formula	symmetry	method	width of the hyperbolic region [eV]	mean imaginary dielectric constant ε₂ due to interband transitions at wavelengths of 800 to 2500 nm
Y2PdPtGa4	Amm2, No. 38	r2SCAN meta-GGA	0.00	26
ScCu3Al2	P6_3/mmc, No. 194	r2SCAN meta-GGA	0.10	37
Hg4CdF12	I4/mmm, No. 139	r2SCAN meta-GGA	0.30	1.8
CaAgO2	Pmma	r2SCAN meta-GGA	1.21	0.51
Pd2As	P-62m	r2SCAN meta-GGA	0.00	33
LaMgAu4Al2	R-3m	r2SCAN meta-GGA	0.00	45
Ca2Rh3As	R-3m	r2SCAN meta-GGA	0.00	39
Sb3Te	R-3m	r²SCAN+rVV10	0.00	60